Q: What does r2SCAN+rVV10 give for rhombohedral Rb6OBr4 (space group R-3c)?
A: The avg. Bader charge (Rb) is 0.81 e, the avg. Bader charge (O) is -1.49 e and the avg. Bader charge (Br) is -0.84 e.

Task: estimate the r²SCAN result for HfTi2InN (space group P4/mmm).
Answer: avg. Bader charge (Hf) 1.28 e, avg. Bader charge (Ti) 1.13 e, avg. Bader charge (In) -1.47 e and avg. Bader charge (N) -2.06 e